Mg2VSe4F [P21/m]
functional: PET-OMat, harmonic, at constant volume, on a structure that the potential relaxed and DFT didn't
harmonic heat capacity at 298 K by a learned potential: 176.8 J/(mol K)